Computed values

| Crystal | Space group | Method | Interband ε2 (0.5 eV) | Interband ε2 (0.75 eV) | Interband ε2 (1 eV) | Interband ε2 (1.25 eV) | Interband ε2 (1.5 eV) | Interband ε2 (2 eV) |
|---|---|---|---|---|---|---|---|---|
| YZr₂Ir₃ | #123 | r2SCAN | 59 | 41 | 30 | 26 | 21 | 16 |